First-principles data

cubic LiF [Fm-3m] was studied in PBE+D3, where its unit-cell volume (Z = 4) equals 63.69 Å³.

hexagonal HfRu11 [P-62m] was studied in r²SCAN, where its cell volume (Z = 1) equals 168.4 Å³.

hexagonal Lu2Zn3P4 [P6_3/mmc] was studied in r²SCAN, where its conventional cell volume equals 347.6 Å³ and its number of formula units Z equals 2.

tetragonal ZrAl [P4/mmm] was studied in PET-MAD-S 1.6 (machine-learned potential), where its conventional cell volume (Z = 1) equals 38.41 Å³ and its volume per atom equals 19.21 Å³.

monoclinic TiSn4S9Se [Cm] was studied in rVV10, where its unit cell volume equals 700.3 Å³ and its number of atoms in the cell equals 30.

Within r²SCAN, monoclinic AgMgGaSe3 [Cc] is found to have a volume of the unit cell of 608.2 Å³, a number of atoms in the cell of 24 and a volume per atom of 25.34 Å³.

Within r²SCAN, monoclinic Pd5Zn [C2/m] is found to have a volume of the unit cell (Z = 2) of 175.8 Å³ and a volume per atom of 14.65 Å³.

RbKNaCuF6 [F-43m] was studied in LAK, where its cell volume V equals 560.5 Å³ and its number of atoms in the cell equals 40.

Within r²SCAN+D3(BJ), orthorhombic VWMo2Se8 [Imm2] is found to have a unit cell volume of 487.6 Å³ and a number of atoms in the cell of 24.

Within LDA, Cs2HgCl4 [P21] (remark: doubtful: it relaxed to a cell whose proportions differ from the given one's by over 8%) is found to have a volume of the unit cell (14 atoms) of 442.2 Å³.

calomel (HgCl) was studied in rev-vdW-DF2, where its unit-cell volume equals 221.9 Å³ and its number of atoms in the cell equals 8.

Within PBEsol, orthorhombic Co2PtCu2Al3 [Pmm2] is found to have a unit cell volume (8 atoms) of 97.56 Å³.

Within r²SCAN, MnCuAl5 [Cmc21] is found to have a unit cell volume (Z = 4) of 411.3 Å³.

Within LDA, tetragonal SiS2 is found to have a cell volume V of 248.1 Å³ and a number of atoms in the cell of 12.

trigonal Sc2Ge2S5 [P-3m1] was studied in LDA, where its cell volume V equals 174.7 Å³ and its number of formula units Z equals 1.

orthorhombic PbSnO3 [Amm2] was studied in LAK, where its conventional cell volume equals 140.0 Å³ and its number of formula units Z equals 2.

tetragonal AgBiTe2 [I-42d] was studied in HSE06, where its volume of the unit cell equals 616.4 Å³ and its number of atoms in the cell equals 16.

ThRhAs [F-43m] was studied in SevenNet-l3i5 (machine-learned potential), where its volume of the conventional unit cell equals 276.8 Å³ and its number of atoms in the cell equals 12.

Within HSE06, CuO [C2/c] is found to have a conventional cell volume (64 atoms) of 645.1 Å³ and a volume per atom of 10.08 Å³.

orthorhombic NaAlOSe [Pmm2] was studied in PBE+D3(BJ), where its cell volume equals 76.47 Å³ and its number of atoms in the cell equals 4.

Within r²SCAN+rVV10, trigonal Cs3Sb2Br9 [P-3m1] is found to have a volume of the conventional unit cell of 513.1 Å³ and a number of formula units Z of 1.

Within r²SCAN, MgLaNO [Pmc21] is found to have a cell volume V of 130.6 Å³, a number of atoms in the cell of 8 and a volume per atom of 16.33 Å³.

Within r²SCAN, rhombohedral ThMn3NiP12 [R-3] is found to have a cell volume V (hexagonal axes) of 731.9 Å³, a number of atoms in the cell of 51 and a volume per atom of 14.35 Å³.

Within rev-vdW-DF2, Lu2CCl2 [C2/m] is found to have a cell volume V (10 atoms) of 200.9 Å³.

monoclinic Ag2SrO2 [C2/c] was studied in AM05, where its unit cell volume (Z = 4) equals 343.0 Å³ and its volume per atom equals 17.15 Å³.

B2 PbSe was studied in rVV10, where its cell volume (Z = 1) equals 55.22 Å³.

Within r²SCAN, monoclinic AgTeO4 [P2_1/c] is found to have a unit cell volume of 142.7 Å³ and a number of atoms in the cell of 12.

In4PAsBiSb [Pm] was studied in PET-MAD-S 1.6 (machine-learned potential), where its cell volume (16 atoms) equals 505.3 Å³ and its volume per atom equals 31.58 Å³.

Within PBE, ThCr2Si2-type BaPd2As2 is found to have a unit cell volume of 219.2 Å³ and a number of formula units Z of 2.

Within PET-OMat-S (machine-learned potential), monoclinic AuCrS2 [P2/c] (remark: not the ground state) is found to have a unit cell volume of 151.2 Å³ and a number of atoms in the cell of 8.

Within MACE-MPA-0 (machine-learned potential), Fe3CoSn8 [P422] is found to have a cell volume of 227.5 Å³ and a number of atoms in the cell of 12.

Within r²SCAN, tetragonal YScVAsO8 [I-4m2] is found to have a conventional cell volume of 300.5 Å³, a number of formula units Z of 2 and a volume per atom of 12.52 Å³.